DFT results

Zr2S3 (space group P2_1/m) / r2SCAN meta-GGA / distance between the nearest zirconium and sulfur atoms 2.53 Å
MgHfZr (space group I4mm) / r2SCAN meta-GGA / smallest hafnium–hafnium separation d_min 3.07 Å / smallest magnesium–magnesium separation d_min 3.07 Å / smallest zirconium–zirconium separation d_min 3.07 Å
AgY7S5 (space group Cmcm) / r2SCAN meta-GGA / distance between the nearest yttrium and sulfur atoms 2.71 Å / distance between the nearest silver and yttrium atoms 3.00 Å
BiScOsO6 (space group P-31c) / r2SCAN meta-GGA / distance between the nearest osmium and oxygen atoms 1.93 Å / distance between the nearest scandium and oxygen atoms 2.09 Å / distance between the nearest bismuth and oxygen atoms 2.35 Å
CoMoSeO6 (space group P21212) / r2SCAN+U+rVV10 / distance between the nearest molybdenum and oxygen atoms 1.70 Å / distance between the nearest selenium and oxygen atoms 1.73 Å / distance between the nearest cobalt and oxygen atoms 2.07 Å
Rh3NiFe4 (space group I4/mmm) / r2SCAN meta-GGA / distance between the nearest iron and nickel atoms 2.56 Å / distance between the nearest iron and rhodium atoms 2.56 Å
AlCu2Y3 (space group P4/mmm) / r2SCAN meta-GGA / distance between the nearest yttrium and copper atoms 2.98 Å / distance between the nearest yttrium and aluminum atoms 3.12 Å
Ag2Cs4AsP (space group Amm2) / r2SCAN+rVV10 / distance between the nearest silver and phosphorus atoms 2.44 Å / distance between the nearest silver and arsenic atoms 2.54 Å / distance between the nearest cesium and phosphorus atoms 3.69 Å / distance between the nearest cesium and arsenic atoms 3.70 Å
Pb3Zr5As (space group P6_3/mcm) / r2SCAN meta-GGA / distance between the nearest zirconium and arsenic atoms 2.71 Å / smallest zirconium–zirconium separation d_min 3.02 Å / distance between the nearest zirconium and lead atoms 3.04 Å
Hf2Co2Ir2GaAl (space group P-4m2) / r2SCAN meta-GGA / distance between the nearest hafnium and iridium atoms 2.67 Å / distance between the nearest iridium and aluminum atoms 2.67 Å / distance between the nearest cobalt and gallium atoms 2.68 Å / distance between the nearest hafnium and cobalt atoms 2.68 Å
SnRuLa (space group Pnma) / r2SCAN meta-GGA / distance between the nearest ruthenium and tin atoms 2.68 Å / distance between the nearest lanthanum and ruthenium atoms 2.99 Å
Ba2SbI (space group R-3m) / r2SCAN+rVV10 / distance between the nearest barium and antimony atoms 3.42 Å / distance between the nearest barium and iodine atoms 3.71 Å
Al6ZnPd5 (space group P2/m) / r2SCAN meta-GGA / distance between the nearest palladium and aluminum atoms 2.61 Å / distance between the nearest zinc and aluminum atoms 2.66 Å
RhAuS2 (space group R-3m) / r2SCAN meta-GGA / distance between the nearest gold and sulfur atoms 2.30 Å / distance between the nearest rhodium and sulfur atoms 2.37 Å
CsCm2F8 (space group C2/m) / r2SCAN meta-GGA / shortest Cm–F bond length 2.28 Å / distance between the nearest cesium and fluorine atoms 2.99 Å
PuSr3Te4 (space group P4/mmm) / r2SCAN+rVV10 / distance between the nearest plutonium and tellurium atoms 3.25 Å / distance between the nearest strontium and tellurium atoms 3.28 Å
MgNiBi (space group P4/nmm) / r2SCAN meta-GGA / distance between the nearest magnesium and nickel atoms 2.67 Å / distance between the nearest nickel and bismuth atoms 2.73 Å
AgLaCa2Se4 (space group P2/m) / r2SCAN+rVV10 / distance between the nearest calcium and selenium atoms 2.93 Å / distance between the nearest silver and selenium atoms 2.97 Å / distance between the nearest lanthanum and selenium atoms 2.97 Å
Ga3Mn5 (space group Cmmm) / r2SCAN meta-GGA / distance between the nearest manganese and gallium atoms 2.65 Å / smallest manganese–manganese separation d_min 2.69 Å
ZnAg3 (space group I4/mmm) / r2SCAN meta-GGA / smallest silver–silver separation d_min 2.85 Å / distance between the nearest silver and zinc atoms 2.85 Å
Al4PdIr3La2 (space group P-4m2) / r2SCAN meta-GGA / distance between the nearest iridium and aluminum atoms 2.49 Å / distance between the nearest palladium and aluminum atoms 2.49 Å / distance between the nearest lanthanum and iridium atoms 3.26 Å
LiEu2AlC4N8 (space group C2/c) / r2SCAN meta-GGA / distance between the nearest carbon and nitrogen atoms 1.20 Å / distance between the nearest aluminum and nitrogen atoms 1.85 Å / distance between the nearest lithium and nitrogen atoms 2.05 Å / distance between the nearest europium and nitrogen atoms 2.50 Å
Sm4HoN5 (space group I4) / r2SCAN meta-GGA / distance between the nearest holmium and nitrogen atoms 2.43 Å / distance between the nearest samarium and nitrogen atoms 2.48 Å
C2H7CoO8P (space group P2_1/c) / r2SCAN+U+rVV10 / distance between the nearest hydrogen and oxygen atoms 0.98 Å / distance between the nearest hydrogen and carbon atoms 1.09 Å / distance between the nearest carbon and oxygen atoms 1.25 Å / distance between the nearest phosphorus and oxygen atoms 1.50 Å / distance between the nearest cobalt and oxygen atoms 2.02 Å